As4 Ga3 In1 [Amm2]
functional: GGA-PBE
volume of the conventional unit cell: 405.5 Å³
number of formula units Z: 2
volume per atom: 25.34 Å³

anatase titanium dioxide [I41/amd]
functional: revTPSS
volume of the conventional unit cell: 139.7 Å³
number of atoms in the cell: 12
volume per atom: 11.65 Å³

Au6 Rb4 S5 [P31m]
functional: GGA-PBEsol
volume of the conventional unit cell: 446.0 Å³
number of atoms in the cell: 15
volume per atom: 29.73 Å³

LaRu4P12 [Im-3]
functional: r2SCAN, at 300 K with vibrations
volume of the conventional unit cell: 532.8 Å³
number of atoms in the cell: 34
volume per atom: 15.67 Å³

wurtzite MgS [P63mc]
functional: LDA
volume of the conventional unit cell: 87.31 Å³
number of atoms in the cell: 4

Al3 Cu1 [C2/m]
functional: r²SCAN
volume of the conventional unit cell (8 atoms): 117.3 Å³

cubic cesium lead chloride [Pm-3m]
functional: RPBE
volume of the conventional unit cell (5 atoms): 201.3 Å³
volume per atom: 40.26 Å³

Hg2 Pb4 Se5 Te1 [P-3m1]
functional: LDA
volume of the conventional unit cell: 313.6 Å³
number of formula units Z: 1